With DFT-r2SCAN, we obtain for the Sc-Au-Zn compound Sc3Au2Zn (P-3m1, trigonal) a Sc 3d partial density of states at the Fermi level per eV per Sc atom of 0.83, an Au 5d partial density of states at the Fermi level per eV per Au atom of 0.087 and a Zn 3d partial density of states at the Fermi level per eV per Zn atom of 0.012.

Calculations on bcc Au with DFT-r2SCAN yield an Au 5d partial density of states at the Fermi level per eV per Au atom of 0.082.

Calculations on the Sr-Cu-In compound SrCuIn4 (Cmcm, orthorhombic) with DFT-r2SCAN yield a Sr 4d partial density of states at the Fermi level per eV per Sr atom of 0.31, a Cu 3d partial density of states at the Fermi level per eV per Cu atom of 0.067, an In 5s partial density of states at the Fermi level per eV per In atom of 0.082 and an In 5p partial density of states at the Fermi level per eV per In atom of 0.24.

Calculations on the Fe-Sn compound Fe2Sn13 (P-1, triclinic) with DFT-r2SCAN yield a Fe 3d partial density of states at the Fermi level per eV per Fe atom of 1.04, a Sn 5s partial density of states at the Fermi level per eV per Sn atom of 0.050 and a Sn 5p partial density of states at the Fermi level per eV per Sn atom of 0.28.

Calculations on MgAu2Sb (magnesium gold antimonide) (P4/mmm, tetragonal) with DFT-r2SCAN yield an Au 5d partial density of states at the Fermi level per eV per Au atom of 0.067, a Sb 5s partial density of states at the Fermi level per eV per Sb atom of 0.025 and a Sb 5p partial density of states at the Fermi level per eV per Sb atom of 0.64.

With DFT-r2SCAN, we obtain for the Ta-Zn-Al compound Ta2ZnAl (Amm2, orthorhombic) a Ta 5d partial density of states at the Fermi level per eV per Ta atom of 0.74, a Zn 3d partial density of states at the Fermi level per eV per Zn atom of 0.015 and an Al 3p partial density of states at the Fermi level per eV per Al atom of 0.15.

Calculations on the Ir-Pt-Sn compound IrPt2Sn4 (R-3m, rhombohedral) with DFT-r2SCAN yield an Ir 5d partial density of states at the Fermi level per eV per Ir atom of 0.45, a Pt 5d partial density of states at the Fermi level per eV per Pt atom of 0.22, a Sn 5s partial density of states at the Fermi level per eV per Sn atom of 0.068 and a Sn 5p partial density of states at the Fermi level per eV per Sn atom of 0.24.

Calculations on ScMg2SnC (scandium magnesium tin carbide) (P4/mmm, tetragonal) with DFT-r2SCAN yield a Sc 3d partial density of states at the Fermi level per eV per Sc atom of 0.42, a Sn 5s partial density of states at the Fermi level per eV per Sn atom of 0.014, a Sn 5p partial density of states at the Fermi level per eV per Sn atom of 1.00 and a C 2p partial density of states at the Fermi level per eV per C atom of 0.70.

With DFT-r2SCAN, we obtain for Sc3Ni6P5 (scandium nickel phosphide) (Pmmn, orthorhombic) a Sc 3d partial density of states at the Fermi level per eV per Sc atom of 0.57, a Ni 3d partial density of states at the Fermi level per eV per Ni atom of 0.61 and a P 3p partial density of states at the Fermi level per eV per P atom of 0.33.

With DFT-r2SCAN, we obtain for the Ag-Zn-Al compound AgZnAl2 (R-3m, rhombohedral) an Ag 4d partial density of states at the Fermi level per eV per Ag atom of 0.051, a Zn 3d partial density of states at the Fermi level per eV per Zn atom of 0.010 and an Al 3p partial density of states at the Fermi level per eV per Al atom of 0.24.

Calculations on Pd5Pt2Zn (Pbam) with DFT-r2SCAN yield a Pd 4d partial density of states at the Fermi level per eV per Pd atom of 1.21, a Pt 5d partial density of states at the Fermi level per eV per Pt atom of 1.44 and a Zn 3d partial density of states at the Fermi level per eV per Zn atom of 0.010.

With DFT-r2SCAN, we obtain for Hf2NiSi (hafnium nickel silicide) (P2_1/m, monoclinic) a Hf 5d partial density of states at the Fermi level per eV per Hf atom of 0.80, a Ni 3d partial density of states at the Fermi level per eV per Ni atom of 0.45 and a Si 3p partial density of states at the Fermi level per eV per Si atom of 0.19.

Calculations on ordered Hf0.5Ti0.5Fe (P4/mmm, tetragonal) with DFT-r2SCAN yield a Hf 5d partial density of states at the Fermi level per eV per Hf atom of 0.13, a Ti 3d partial density of states at the Fermi level per eV per Ti atom of 0.15 and a Fe 3d partial density of states at the Fermi level per eV per Fe atom of 0.14.